At the MACE-MPA-0 (machine-learned potential) level, RbNaPb2Cl6 (P4/mmm, tetragonal) shows a unit cell volume (10 atoms) of 368.4 Å³ and a volume per atom of 36.84 Å³.

According to r2SCAN, Ba2Pd3Ge (R-3m, rhombohedral) has a unit cell volume (hexagonal axes) of 397.3 Å³ and a number of atoms in the cell of 18.